Crystal, Space group, Case, lab value, Theory, Result
PbMgZn2Se2Te2, #8, -, -, DFT-r2SCAN, lowest zone-centre optic mode frequency (negative when imaginary) 39.60 1/cm; average electronic part of the relative permittivity 9.009; polarization-averaged long-wavelength refractive index 3.002
ordered In0.8Ga0.2As0.2Sb0.8, #160, 4.5 GPa, -, PET-OMat-S (machine-learned potential), lowest zone-centre optic mode frequency (negative when imaginary) 18.15 1/cm
CaSn2, P-3m1, -, -, optPBE-vdW, lowest zone-centre optic mode frequency (negative when imaginary) 125.0 1/cm
ScCdPt4, #216, -, -, DFT-PBEsol, lowest zone-centre optic mode frequency (negative when imaginary) -41.95 1/cm
Ga3Al2PAs4, R3m, -, -, DFT-HSE06, lowest zone-centre optic mode frequency (negative when imaginary) 49.27 1/cm
ZnS, #160, in the unit cell of ZnSe, "unstrained ZnS (phase not stated): electronic permittivity 5.13, refractive index 2.356 (Ag-activated)", DFT-r2SCAN, lowest zone-centre optic mode frequency (negative when imaginary) 43.57 1/cm; average electronic part of the relative permittivity 5.497; polarization-averaged long-wavelength refractive index 2.345
MgZn2Te3, #44, -, -, DFT-PBEsol, lowest zone-centre optic mode frequency (negative when imaginary) 48.75 1/cm; average κ_L at room temperature 11.64 W/m-K; direction-averaged lattice contribution to the thermal conductivity at room temperature with every element isotopically pure 12.01 W/m-K
ilmenite-type ZnGeO3, R-3, -, -, DFT-r2SCAN, lowest zone-centre optic mode frequency (negative when imaginary) 132.4 1/cm; average electronic part of the relative permittivity 4.009; polarization-averaged long-wavelength refractive index 2.002
Al2GeTe, #122, -, -, DFT (LDA), lowest zone-centre optic mode frequency (negative when imaginary) 66.68 1/cm
NiAs-type TiS, -, -, -, PET-OMat-S (machine-learned potential), lowest zone-centre optic mode frequency (negative when imaginary) 225.0 1/cm
LaAuS2, Pnnm, -, -, DFT-PBEsol, lowest zone-centre optic mode frequency (negative when imaginary) 32.75 1/cm; average electronic part of the relative permittivity 8.132; polarization-averaged long-wavelength refractive index 2.852
Sn2SiSSe5, #156, -, -, rVV10, lowest zone-centre optic mode frequency (negative when imaginary) 19.17 1/cm